Cu2 Rb2 S4 Ti1 (P4_2/mcm); optB86b-vdW; unit-cell volume (18 atoms): 407.3 Å³